DFT results

Pd14CrMg [P4/mmm]
functional: DFT-r2SCAN
Cr local moment: 3.29 μB

Cs3As2Cl9 [P-3m1], holes
functional: HSE06+SOC
Seebeck coefficient at 900 K and a carrier concentration of 1e+18 cm⁻³: 646 uV/K
Seebeck coefficient at 900 K and a carrier concentration of 1e+19 cm⁻³: 448 uV/K
Seebeck coefficient at 900 K and a carrier concentration of 1e+20 cm⁻³: 252 uV/K
Seebeck coefficient at 900 K and a carrier concentration of 1e+21 cm⁻³: 75 uV/K

MgAgZn2Se4 [I-42m]
functional: PET-OMAD-S (machine-learned potential)
lowest ω_opt(Γ) (< 0 if imaginary): 54.89 cm^-1

AgYP2S6 [P-31c], electrons
functional: HSE06+SOC
highest power factor normalised by the relaxation time at room temperature: 19 ×10¹⁰ W/(m K² s)
highest power factor normalised by the relaxation time at 600 K: 34 ×10¹⁰ W/(m K² s)
highest power factor normalised by the relaxation time at 900 K: 44 ×10¹⁰ W/(m K² s)

SnRu3Nb2 [Cmmm]
functional: DFT-r2SCAN
ΔH_f: -0.23 eV per atom

B2Cl3I3 [P-6]
functional: r²SCAN+D3(BJ)
lowest ω_opt(Γ) (< 0 if imaginary): 30.17 cm^-1

BaZn2B2O6 [P212121]
functional: DFT-r2SCAN
highest longitudinal piezoelectric constant e: 0.12 C/m²
maximum d_33 over all directions: 1.7 pC/N
maximum piezoelectric strain constant in shear: 10.5 pC/N
magnitude of d_h: 0.0 pC/N
longitudinal g_max: 16.9 mV m/N
maximum thickness-mode electromechanical coupling coefficient k_t²: 0.1 %

Bi2O2Te [I4/mmm], neutral Vac_O, at the O-rich extreme
functional: DFT-r2SCAN
total magnetic moment change ΔM: 0.0 μB

Nb3TaAs2P2 [Cm], biaxially strained by +2.25% in the (001) plane, cell otherwise fixed
functional: DFT-PBEsol
strain energy: 19.95 meV/atom
average in-plane stress (σ_xx + σ_yy)/2 (tensile > 0): 8.594 GPa

Sr5Al2Bi [I4/mcm]
functional: DFT-r2SCAN
J_s: 0.089 T
spin polarization at E_F: 44 %

ZnCo4Sc [F-43m]
functional: DFT-r2SCAN
average net Bader charge per Sc atom: 1.53 e
average net Bader charge per Co atom: -0.40 e
average net Bader charge per Zn atom: 0.07 e

Zn5Ti4 [I4/mmm]
functional: DFT-r2SCAN
mean atomic volume: 15.4 A^3/atom